HSE06 + spin-orbit coupling predicts that electron carriers in YScO3 (Imma) has a thermoelectric power at 900 K and a carrier density of 1e+18 cm⁻³ of -597 μV/K, a thermoelectric power at 900 K and a carrier density of 1e+19 cm⁻³ of -401 μV/K, a thermoelectric power at 900 K and a carrier density of 1e+20 cm⁻³ of -218 μV/K and a thermoelectric power at 900 K and a carrier density of 1e+21 cm⁻³ of -110 μV/K. r2SCAN+U predicts that Mg3CoV4P16O48 (P2) (remark: the magnetic order is undecided) has a net magnetic moment μ of 0.12 μ_B/atom. r2SCAN+rVV10 predicts that amorphous Al56B22Y22 oxide (remark: a learned potential made the glass) has a harmonic phonon specific heat at 100 K of 0.224 kJ/(kg K), a harmonic phonon specific heat at 150 K of 0.365 kJ/(kg K), a harmonic phonon specific heat at 200 K of 0.484 kJ/(kg K), a harmonic phonon specific heat at 250 K of 0.581 kJ/(kg K), a harmonic phonon specific heat at 300 K of 0.658 kJ/(kg K) and a harmonic phonon specific heat at 400 K of 0.767 kJ/(kg K). r2SCAN predicts that ZnMoO4 (P2_1/c) has an E above hull of 0.0 meV per atom, a cohesion energy of 5.06 eV/atom and a ρ of 4.47 g cm⁻³. When ZnMoO4 (P-1) is measured, the density is 4.34 g/cm³.